F6 Na1 Pa1 (P42/m) by r2SCAN => volume of the unit cell 225.3 Å³, number of formula units Z 2
lanthanum disilicide (P42/mmc) by r2SCAN => volume of the unit cell (12 atoms) 261.7 Å³
PdFeOTe (P4/nmm) by CHGNet 0.3.0 (machine-learned potential) (remark: doubtful: it relaxed to a cell whose proportions differ from the given one's by over 8%) => volume of the unit cell (Z = 2) 153.4 Å³
Ge3 Ru7 Si1 (P-6m2) by r2SCAN => volume of the unit cell (Z = 1) 162.5 Å³
Au1 Cs3 Ge3 Pb1 (P21/m) by r²SCAN+rVV10 => volume of the unit cell (16 atoms) 595.0 Å³, volume per atom 37.19 Å³
Ge1 Si1 (P3m1) by HSE06 => volume of the unit cell 128.5 Å³, number of atoms in the cell 6
Ge1 Si1 Ti2 (C2/m) by PBEsol => volume of the unit cell (8 atoms) 118.9 Å³, volume per atom 14.86 Å³
cobalt monophosphide (P-6m2) by r2SCAN => volume of the unit cell 23.43 Å³, number of atoms in the cell 2, volume per atom 11.72 Å³
barium monotelluride (P63/mmc) by PET-OMAD-S (machine-learned potential) => volume of the unit cell 167.0 Å³, number of formula units Z 2
Mo1 Nb4 V1 (P-3m1) by SG4 => volume of the unit cell 98.36 Å³, number of atoms in the cell 6
Al2 Ru1 (I4/mmm) by LDA => volume of the unit cell (Z = 2) 80.53 Å³
BaCdIn3 (I4mm) by r²SCAN+rVV10 => volume of the unit cell 288.1 Å³, number of formula units Z 2
rock-salt BaO (Fm-3m) by SevenNet-l3i5 (machine-learned potential) => volume of the unit cell (Z = 4) 176.7 Å³
Cs1 F6 La1 Sn1 (P321) by PBEsol => volume of the unit cell (18 atoms) 307.0 Å³, volume per atom 17.06 Å³
Au1 Ca1 Sb1 (F-43m) by PET-MAD-S 1.6 (machine-learned potential) => volume of the unit cell (12 atoms) 309.4 Å³
C10H12N2 (P-1) by PET-OMat-S+D3(BJ) (machine-learned potential) (remark: doubtful: it relaxed to a cell whose proportions differ from the given one's by over 8%) => volume of the unit cell (Z = 2) 425.4 Å³
Bi5 Sb7 (Cm) by MACE-MPA-0 (machine-learned potential) => volume of the unit cell 825.4 Å³, number of formula units Z 2, volume per atom 34.39 Å³
Mg1 P2 Sr2 (P21/c) by r²SCAN+rVV10 => volume of the unit cell (Z = 4) 523.8 Å³, volume per atom 26.19 Å³
Be1 Hg4 Se5 (I-4) by r²SCAN+rVV10 => volume of the unit cell 519.2 Å³, number of atoms in the cell 20, volume per atom 25.96 Å³
Cs3 Sb1 Te3 (R3m) by r²SCAN+rVV10 => volume of the unit cell (hexagonal axes, 21 atoms) 965.8 Å³
In2 Na2 S6 Si1 (Cc) by vdW-DF3-opt2 => volume of the unit cell 1083 Å³, number of formula units Z 4, volume per atom 24.61 Å³
Mg1 S4 Zn3 (P-43m) by HSEsol => volume of the unit cell 160.2 Å³, number of formula units Z 1
As2 In5 O2 P1 S1 (Pmm2) by MACE-MPA-0+D3(BJ) (machine-learned potential) => volume of the unit cell 281.2 Å³, number of formula units Z 1, volume per atom 25.56 Å³
thorium dinitride (Pa-3) by r2SCAN => volume of the unit cell 178.3 Å³, number of formula units Z 4, volume per atom 14.86 Å³
wolfram (Im-3m) by r2SCAN => volume of the unit cell 31.82 Å³, number of atoms in the cell 2
β-AlPt by PBEsol => volume of the unit cell 28.65 Å³, number of formula units Z 1
C1 Cr4 Cu2 N1 (Pmm2) by PET-OMat-S (machine-learned potential) => volume of the unit cell 86.45 Å³, number of atoms in the cell 8, volume per atom 10.81 Å³
Cl3 I1 In2 Rb1 Tl1 (Pm) by PET-OMat-S (machine-learned potential) => volume of the unit cell 312.6 Å³, number of atoms in the cell 8
Mn3 N1 (P6322) by r2SCAN => volume of the unit cell (8 atoms) 95.04 Å³
Al3 Mo1 Y4 (I4/mmm) by r2SCAN => volume of the unit cell (Z = 2) 370.6 Å³
Au1 O1 (I41/a) by r2SCAN => volume of the unit cell 457.0 Å³, number of formula units Z 16, volume per atom 14.28 Å³
Ca1 Ge1 Pt1 (P63/mmc) by MACE-MPA-0 (machine-learned potential) => volume of the unit cell 128.0 Å³, number of atoms in the cell 6